Calculated properties

SrCu3Ga2 [Cmcm], (110) surface by r2SCAN -> r2SCAN energy change on adsorption of NH$_{3}$ without dissociation -0.80 eV
Re2FeSi [Imm2], (112) surface by r2SCAN -> r2SCAN energy change on adsorption of NH$_{3}$ without dissociation -1.02 eV